First-principles data

compound, space group, method, worst-axis resistivity scaling figure of merit ρ0 × λ [×10⁻¹⁶ Ω m²]
VSi2, I4/mmm, r²SCAN, 13.4
ZrAl, P4/mmm, r²SCAN, 13.3
Li2NiP2, P4/mbm, r²SCAN, 26.1
TaV2PtN, P4/mmm, r²SCAN, 22.1